Calculated properties

- AlNb5Ta6 (Immm, no. 71): DFT-r2SCAN unscreened free-carrier plasma energy ħω_p 3.26 eV, lowest of the three principal unscreened plasma energies 2.75 eV, lowest plasmon frequency 21.11 eV, −ε′/ε″ (633 nm) 0.61, solar absorptivity of the opaque material 32 %, visible transmittance T_vis at a film thickness of 10 nm 28 %
- Ca6Au5P (Cmmm): DFT-r2SCAN unscreened free-carrier plasma energy ħω_p 3.80 eV, lowest of the three principal unscreened plasma energies 2.86 eV, lowest plasmon frequency 10.86 eV, −ε′/ε″ (633 nm) 0.68, solar absorptivity of the opaque material 40 %, visible transmittance T_vis at a film thickness of 10 nm 39 %